With PET-OMat-S (machine-learned potential), we obtain for bcc indium a cell volume V (2 atoms) of 55.31 Å³ and a volume per atom of 27.66 Å³.
With optPBE-vdW, we obtain for orthorhombic ZrNbW<sub>2</sub>N<sub>2</sub> (space group #38) a unit-cell volume of 165.7 Å³ and a number of formula units Z of 2.